Simulation summary

Crystal  Space group  Theory  Remark  Total magnetic moment per formula unit [μB]
zirconium oxide (ZrO$_{2}$)  Pca2$_{1}$  r²SCAN  -  0.00
Li2PO2N  Cmc21  HSE  -  0.00
Cs$_{2}$NaTiBr$_{6}$  Fm$\bar{3}$m  LDA  other calculations of this phase find no net moment  1.0
Y4CoGa3  Pmm2  r²SCAN  -  1.02
ThHfN$_{2}$Te  I$\bar{4}$m2  r²SCAN  -  0.00
RuIr$_{3}$B  P3m1  GGA-PBEsol  -  0.00
Cs3Rb5(SH)4I4  P4  r²SCAN+rVV10  -  0.00
TbCu4Al8  I4/mmm  r²SCAN  4f moments left out  0.00
strontium monosilicide (SrSi)  Pnma  r²SCAN  -  0.00
Ba$_{17}$CdCr$_{12}$S$_{36}$  P1  HSE  the magnetic order is undecided  0.00
trigonal EuTiSbO6  P312, No. 149  r²SCAN  the magnetic order is undecided  6.00
YRu$_{3}$P$_{4}$  P2$_{1}$/m  r²SCAN+rVV10  the magnetic order is undecided  0.14